BaThBr6 [Pmma], holes | r²SCAN + spin-orbit coupling | 300 K Seebeck coefficient when doped to 1e+18 carriers per cubic centimeter: 611 uV/K | 300 K Seebeck coefficient when doped to 1e+19 carriers per cubic centimeter: 414 uV/K | 300 K Seebeck coefficient when doped to 1e+20 carriers per cubic centimeter: 227 uV/K | 300 K Seebeck coefficient when doped to 1e+21 carriers per cubic centimeter: 84 uV/K
In<sub>6</sub>TeSe<sub>2</sub>S<sub>3</sub> [P3m1] | MACE-MPA-0+D3(BJ) (machine-learned potential) | shear modulus (VRH average): 13.45 GPa | VRH Young's modulus: 34.33 GPa | elastic modulus C<sub>11</sub>: 66.19 GPa | elastic modulus C<sub>12</sub>: 24.87 GPa | elastic modulus C<sub>13</sub>: 8.91 GPa | elastic modulus C<sub>33</sub>: 32.77 GPa
InAu<sub>2</sub>Zr<sub>3</sub> [P4/mmm] | PET-OMat-S (machine-learned potential) | ΔH<sub>f</sub>: -0.47 eV per atom
AlRu<sub>15</sub>CrGe<sub>15</sub> [R3] | r²SCAN (remark: the magnetic order is undecided) | maximum magnetic moment on an individual atom: 2.83 Bohr magnetons | μ<sub>0M</sub>: 0.08 T
MnYSr<sub>2</sub>S<sub>5</sub> [Cmc2<sub>1</sub>] | r²SCAN | elastic modulus c<sub>44</sub>: 15.3 GPa | elastic modulus c<sub>55</sub>: 33.4 GPa | elastic modulus c<sub>66</sub>: 29.8 GPa
TaTe<sub>3</sub> [Cmcm] | PBEsol + spin-orbit coupling | plasma energy ħω_p along a: 4.2 eV | b-axis plasma energy: 1.6 eV | ħω_p,c: 2.3 eV
ZnSeO4·H2O [C2/c], (111) surface, ending in H over H, O, O and O, from the bulk band edges | r²SCAN | surface ionization energy: 7.92 eV
Au<sub>2</sub>ReTi<sub>3</sub> [P4/mmm] | PBEsol+SOC | magnetic moment per atom: 0.15 μB/atom
Mn<sub>2</sub>Fe<sub>3</sub>SbP<sub>6</sub>O<sub>24</sub> [R3] | r²SCAN+U | modulus of rigidity (G): 58.3 GPa | elastic modulus (E): 153 GPa | lateral contraction ratio ν: 0.32 | ρ: 3.58 g/cm^3 | bulk modulus: 137 GPa | universal anisotropy index (5G_V/G<sub>R</sub> + K<sub>V</sub>/K<sub>R</sub> − 6): 0.10
PdS<sub>2</sub>/MoSeTe van der Waals heterostructure | r²SCAN+rVV10 with HSE06 band edges | conduction band offset ΔE<sub>c</sub> (positive if lower in MoSeTe): -0.536 eV
ScCr2Te4 [C2/m] | r²SCAN+rVV10 | N(E<sub>F</sub>) with SOC: 0.36 per eV per atom
Pr<sub>4</sub>K<sub>5</sub>Si<sub>4</sub>O<sub>16</sub>F [I-4], at 300 K | r²SCAN | lattice thermal conductivity (κ<sub>l</sub>) along [100]: 2.0 W m-1 K-1 | b-axis lattice thermal conductivity: 2.0 W m-1 K-1 | lattice part of the thermal conductivity along c: 2.5 W m-1 K-1